First-principles data

Na3MoO4Cl (P4/nmm, no. 129) by r²SCAN → u_rms,∥c(Cl, 298 K) 0.099 Å, rms displacement of Cl perpendicular to c at 298 K 0.130 Å